First-principles data

Crystal & Symmetry & measured & Method & Remark & Result \\
\hline
CoCuSc$_2$Sn$_2$ & No. 26 & - & PBEsol & - & crystallographic density D$_x$ 6.99 g cm⁻³; decomposition energy ΔE$_d$ (compound minus competing phases) 36 meV per atom; density of states at the Fermi energy 0.57 per eV per atom \\
Ag$_2$HgPbSe$_2$Te$_2$ & No. 42 & - & r2SCAN & - & crystallographic density D$_x$ 6.761 g cm⁻³; average distance from each atom to its closest neighbor 2.690 Å; unit cell dimension a 8.847 Å; unit-cell parameter b 9.088 Å; lattice constant c 12.67 Å; average Pb-site bond length (4 nearest neighbors) 2.815 Å \\
MgInSiN3 & Pna21 & - & r2SCAN & - & crystallographic density D$_x$ 4.80 g cm⁻³; decomposition energy ΔE$_d$ (compound minus competing phases) 26 meV per atom; cohesive energy per atom 4.78 eV per atom \\
La$_4$O$_{12}$Ti$_3$ & No. 148 & - & r2SCAN & - & crystallographic density D$_x$ 6.32 g cm⁻³; decomposition energy ΔE$_d$ (compound minus competing phases) 9 meV per atom; cohesive energy per atom 7.01 eV per atom \\
CuLu$_6$Sn$_2$ & No. 189 & - & r2SCAN+rVV10 & - & crystallographic density D$_x$ 9.96 g cm⁻³; decomposition energy ΔE$_d$ (compound minus competing phases) 45 meV per atom; cohesive energy per atom 4.77 eV per atom; density of states at the Fermi energy 0.49 per eV per atom \\
Hf7Ta(P2O7)8 & P1 & - & r2SCAN & - & crystallographic density D$_x$ 3.99 g cm⁻³; decomposition energy ΔE$_d$ (compound minus competing phases) 10 meV per atom; cohesive energy per atom 6.16 eV per atom \\
Si$_{0.32}$As$_{0.24}$Se$_{0.44}$ glass & - & - & r2SCAN+rVV10 & a learned potential made the glass & dens. 3.507 g cm⁻³; elastic modulus 20.354 GPa; mean coordination number (MCN) 2.877; mean bond distance 2.348 Å; formation energy -0.223 eV per atom \\
CN$_2$Ti$_6$ & No. 136 & - & r2SCAN & - & crystallographic density D$_x$ 4.82 g cm⁻³; decomposition energy ΔE$_d$ (compound minus competing phases) -3 meV per atom; cohesive energy per atom 6.26 eV per atom; density of states at the Fermi energy 0.47 per eV per atom \\
Y4BiAsO4 & Cmmm & - & r2SCAN & - & crystallographic density D$_x$ 6.084 g cm⁻³; average distance from each atom to its closest neighbor 2.464 Å; unit cell dimension a 5.404 Å; unit-cell parameter b 13.15 Å; lattice constant c 5.404 Å; average distance from Bi to its 20 nearest neighbors 3.671 Å \\
BeSe$_2$Zn & No. 156 & - & r2SCAN & - & crystallographic density D$_x$ 4.83 g cm⁻³; decomposition energy ΔE$_d$ (compound minus competing phases) 48 meV per atom; cohesive energy per atom 3.43 eV per atom \\
SiSeS & C2/m & SiSeS (phase not stated): density = 2.67 g/cm³ (orthorhombic, shock-synthesised, X-ray density) & r2SCAN+rVV10 & - & crystallographic density D$_x$ 2.93 g cm⁻³; decomposition energy ΔE$_d$ (compound minus competing phases) 15 meV per atom; cohesive energy per atom 4.15 eV per atom \\
CuO$_{12}$P$_4$Zn & No. 15 & - & r2SCAN+U & - & crystallographic density D$_x$ 3.50 g cm⁻³; decomposition energy ΔE$_d$ (compound minus competing phases) 7 meV per atom \\